Simulation summary

With r2SCAN+rVV10, we obtain for lithium tetrasilicate (Li2Si4O9) (space group Pmc21) a cell volume V (60 atoms) of 724.8 Å³.
With Buckingham (force field), we obtain for titania (TiO2) (space group P3221) a cell volume V (9 atoms) of 192.7 Å³.
With r2SCAN+U, we obtain for CrFe3O6 (space group P-1) a cell volume V (20 atoms) of 200.8 Å³ and a volume per atom of 10.04 Å³.
With PBEsol, we obtain for ordered In0.5Ga0.5P0.25Sb0.75 (space group P3m1) a cell volume V (8 atoms) of 233.4 Å³ and a volume per atom of 29.17 Å³.
Calculations on SnInPd3Se2 (space group R-3m) with PET-OMat-S (machine-learned potential) yield a cell volume V (hexagonal axes, 21 atoms) of 431.8 Å³.
Calculations on Zn3CaO4 (space group Amm2) with r2SCAN yield a cell volume V of 219.3 Å³ and a number of atoms in the cell of 16.
Calculations on trigonal yttrium oxyfluoride with PET-OMat-S (machine-learned potential) yield a cell volume V (hexagonal axes, 18 atoms) of 240.7 Å³.
Calculations on W2TaC (space group Cmmm) with PBEsol yield a cell volume V of 112.1 Å³, a number of formula units Z of 2 and a volume per atom of 14.02 Å³.
Calculations on lonsdaleite-type tin with PET-MAD-S 1.6 (machine-learned potential) yield a cell volume V of 142.1 Å³, a number of atoms in the cell of 4 and a volume per atom of 35.54 Å³.
Calculations on CdHgSeTe (space group Pm) with HSE06 yield a cell volume V of 257.7 Å³ and a number of formula units Z of 2.
With r2SCAN+rVV10, we obtain for NiCu3Te4 (space group P-43m) a cell volume V (8 atoms) of 184.9 Å³ and a volume per atom of 23.12 Å³.
Calculations on zinc-blende AlAs (space group F-43m) with TPSS yield a cell volume V of 185.9 Å³, a number of formula units Z of 4 and a volume per atom of 23.24 Å³.
With HSE06, we obtain for BaCu2SiSe4 (space group I222) a cell volume V (Z = 2) of 408.0 Å³ and a volume per atom of 25.50 Å³.
Calculations on Co3Hf3GeSi2 (space group P-6) with SevenNet-l3i5 (machine-learned potential) yield a cell volume V (Z = 1) of 132.2 Å³.
Calculations on Cd4STe3 (space group Cm) with r2SCAN+SOC yield a cell volume V (16 atoms) of 520.3 Å³ and a volume per atom of 32.52 Å³.
Calculations on Mg2Ge3ZnS6 (space group P2/m) with PET-OMAD-S (machine-learned potential) yield a cell volume V (12 atoms) of 215.5 Å³.